Simulation summary

Within HSE06 + SOC, holes in SrGeOSe2 in P212121 is found to have a Seebeck coefficient S at T = 300 K and doping concentration 1e+18 cm⁻³ of 501 uV/K, a Seebeck coefficient S at T = 300 K and doping concentration 1e+19 cm⁻³ of 306 uV/K, a Seebeck coefficient S at T = 300 K and doping concentration 1e+20 cm⁻³ of 136 uV/K and a Seebeck coefficient S at T = 300 K and doping concentration 1e+21 cm⁻³ of 47 uV/K.
N-type conduction in lanthanum magnesium niobium nitride (LaMg₂NbN₄) in Pmn2₁ was studied in HSE06 + SOC, where its Seebeck coefficient S at T = 300 K and doping concentration 1e+18 cm⁻³ equals -441 uV/K, its Seebeck coefficient S at T = 300 K and doping concentration 1e+19 cm⁻³ equals -248 uV/K, its Seebeck coefficient S at T = 300 K and doping concentration 1e+20 cm⁻³ equals -87 uV/K and its Seebeck coefficient S at T = 300 K and doping concentration 1e+21 cm⁻³ equals -49 uV/K.